DFT results

Compound; Space group; Case; Theory; Remark; Formation energy E_f [eV]
NaZnP; P6_3/mmc, No. 194; neutral Zn-on-Na antisite defect, supercell size: 24 atoms, reference: pure elements; MACE-MPA-0 (machine-learned potential); -; 1.79
Mg3TiTa3N8; R-3m, No. 166; neutral Mg self-interstitial, supercell size: 30 atoms, reference: pure elements; DFT (PBEsol); -; -2.75
SnSiGe2; Pm; neutral Ge-on-Sn antisite (next to 3 Ge and 1 Sn), 32-atom cell, from the pure elements; optB88-vdW; doubtful: it includes the strain energy of another functional's geometry; -0.28
PdAg2F5; P-1, No. 2; neutral F vacancy (site 3 of 3), supercell size: 32 atoms, reference: pure elements; r2SCAN meta-GGA; doubtful; 2.87
Mg6CuGaO8; P4/mmm; neutral Cu-on-Mg antisite (site 1 of 3), 32-atom cell, from the pure elements; r2SCAN+D4; doubtful: it includes the strain energy of another functional's geometry; 4.23
TiCr2AlC2; P63/mmc; neutral Cr vacancy, Cr-rich; r2SCAN meta-GGA; -; 3.48
TiTe; P4/nmm; neutral N interstitial, 32-atom cell, Te-rich; r2SCAN+D3(BJ)-ATM; -; -1.33
titanite-type CaGe2O5; C2/c, No. 15; neutral Ge vacancy, in the germanium-rich limit, 4e position at fractional coordinates 0, 0.69, 0.25; r2SCAN meta-GGA; -; 9.52
Sn3GeO8; Immm, No. 71; neutral interstitial Li atom, supercell size: 24 atoms, reference: pure elements; SevenNet-0+D3(BJ) (machine-learned potential); -; -1.05
Pd6Cu5Ge; Immm, No. 71; neutral Cu vacancy (next to 8 Pd), supercell size: 24 atoms, reference: pure elements; optPBE-vdW; doubtful: it includes the strain energy of another functional's geometry; 0.51
In3Sn; Pm-3m, No. 221; neutral interstitial C atom, In-rich limit, 32-atom supercell; DFT-LDA; doubtful: it includes the strain energy of another functional's geometry; 2.83
La2Hf2O7 pyrochlore; -; neutral La vacancy, La-rich regime; r2SCAN meta-GGA; -; 13.58
Co8Ge5Si3; R3, No. 146; neutral Si-on-Ge antisite defect (site 3 of 3), supercell size: 32 atoms, reference: pure elements; PET-OMat-S (machine-learned potential); -; -0.77
VS2N3Br2; P-1, No. 2; neutral interstitial Xe atom, supercell size: 32 atoms, reference: pure elements; mBEEF; doubtful: it includes the strain energy of another functional's geometry; 2.15
LaMg3; Fm-3m, No. 225; neutral La vacancy, La-rich regime; r2SCAN meta-GGA; -; 0.99
BaP2; P2_1/c, No. 14; neutral P vacancy, in the phosphorus-rich limit, 4e position at fractional coordinates 0.32, 0.63, 0.97; r2SCAN+rVV10; -; 1.21
SrCa3Zn; Cm, No. 8; neutral Ca vacancy (site 3 of 6), supercell size: 30 atoms, reference: pure elements; HSE06 hybrid DFT; doubtful: it includes the strain energy of another functional's geometry; 0.99
Co4NiSi5; P4/m, No. 83; neutral Ni-on-Si antisite defect (8-fold site), supercell size: 30 atoms, reference: pure elements; DFT (PBEsol); -; -0.80
Sc2Co3Pt; R-3m, No. 166; neutral interstitial O atom, supercell size: 24 atoms, reference: pure elements; MS-PBEl; doubtful: it includes the strain energy of another functional's geometry; -1.43
MgCd2Se2S; Cmc2_1, No. 36; neutral S vacancy, S-rich regime; r2SCAN+rVV10; -; 3.54
MgV4AlC2; P-6m2, No. 187; neutral Al vacancy, supercell size: 32 atoms, reference: pure elements; r2SCAN meta-GGA; -; 3.08
Au2Ag7InSn2; Amm2; neutral Ag vacancy (next to 8 Ag and 4 Au), 36-atom cell, from the pure elements; HSE06 hybrid DFT; doubtful: it includes the strain energy of another functional's geometry; 0.87
Zr2N; P-3m1; neutral Zr vacancy, 27-atom cell, N-rich; HSE06 hybrid DFT; doubtful: it includes the strain energy of another functional's geometry; 1.91
In3As2Sb; P-3m1, No. 164; neutral Sb self-interstitial, supercell size: 24 atoms, reference: pure elements; DFT (PBEsol); -; 1.38
Ta4SnC2As; P-6m2, No. 187; neutral Ta self-interstitial, supercell size: 32 atoms, reference: pure elements; DFT (PBEsol); -; 5.59
MgAl2Ge2N4; P-3m1; neutral Ge vacancy, Ge-rich; r2SCAN meta-GGA; -; 2.52
Pt3SeS3Te2; P3m1, No. 156; neutral interstitial Li atom, supercell size: 36 atoms, reference: pure elements; WC; doubtful: it includes the strain energy of another functional's geometry; -0.90
La4ZnGa3; I4/mmm, No. 139; neutral Ga vacancy, in the gallium-rich limit, 4e position at fractional coordinates 0, 0, 0.25; r2SCAN meta-GGA; -; 1.48
Ba9SrCa2; P4/mmm; neutral Ca-on-Ba antisite (site 1 of 4), 24-atom cell, from the pure elements; r2SCAN meta-GGA; -; 0.15
SnSi6; C2/m, No. 12; neutral Si vacancy (site 3 of 6), Sn-rich limit, 42-atom supercell; PET-OMAD-S (machine-learned potential); -; 1.64
La2Pd3RuGe4; P-4m2, No. 115; neutral Ge vacancy (site 1 of 3), supercell size: 30 atoms, reference: pure elements; SOGGA11; doubtful: it includes the strain energy of another functional's geometry; 1.30
La3Rh2In3; P-1; neutral Rh vacancy, 32-atom cell, from the pure elements; HSE06 hybrid DFT; doubtful: it includes the strain energy of another functional's geometry; 1.88